Calculated properties

[r2SCAN meta-GGA] cubic BaPd₃O₄ [Pm3̄n, #223]: convex hull distance ΔE_hull = 46 meV per atom, atomisation energy per atom = 4.37 eV per atom, DOS at EF = 0.15 per eV per atom, bare linear specific-heat coefficient γb = 2.88 mJ/(mol K²), mass density = 8.11 g/cm3
[PBEsol+DMFT] (100) tetragonal NiTe surface [I4/m, #87], 4.5 Å thick: Sommerfeld coefficient = 6.742 mJ/(mol K²)
[r2SCAN meta-GGA] cubic PdAg₃ [Pm3̄m, #221]: convex hull distance ΔE_hull = 0.0 meV per atom, atomisation energy per atom = 3.25 eV per atom, DOS at EF = 0.29 per eV per atom, bare linear specific-heat coefficient γb = 2.68 mJ/(mol K²), mass density = 10.76 g/cm3
[PET-OMAD-S (machine-learned potential)] cubic K₂HfNbO₆ [Fm3̄m, #225]: lowest ω_opt(Γ) (< 0 if imaginary) = 137.6 1/cm, mean linear expansion coefficient α at 300 K = 4.694 10⁻⁶/K, mode-averaged Grüneisen parameter at T = 300 K = 0.859, isobaric heat capacity at 300 K = 211.9 J/(mol K), absolute entropy at 298.15 K = 243.7 J/(mol K)
[PBEsol+DMFT] NiAuIn [Imma], -0.8% uniaxial strain along [010]: Sommerfeld coefficient = 3.666 mJ/(mol K²)
[a learned potential, harmonic, on a structure that the potential relaxed and DFT didn't] triclinic Ag₂CuAsO₄ [P1, #1]: MLIP ratio of the top to the bottom of the first phonon gap (1 if gapless) = 1.08, zero-point energy from a machine-learned potential = 56.6 meV per atom, S_vib (298 K, MLIP) = 229.6 J/(mol K)
[PBEsol+DMFT] tetragonal CaCo₂SiGa [I4mm, #107]: Sommerfeld coefficient = 7.540 mJ/(mol K²)
[r2SCAN meta-GGA] orthorhombic Cu₂SnO₃ [Imm2, #44]: convex hull distance ΔE_hull = 345 meV per atom, atomisation energy per atom = 4.11 eV per atom, DOS at EF = 0.18 per eV per atom, bare linear specific-heat coefficient γb = 2.52 mJ/(mol K²), mass density = 6.27 g/cm3, DFT+SOC formation energy = -0.843 eV per atom